Calculated properties

## LiMgCr6GaC3 in P312, #149, double counting: fixed, bands: pbesol, kelvin: 600
PBEsol+DMFT at 600 K with a fixed double counting results
magnetic ions' share of the states at the poorer edge of the gap by DMFT, taken as 0 if there is no gap or a wide band sets it: 0.00 %
electronic heat capacity coefficient by DMFT: 110 mJ/(mol K²)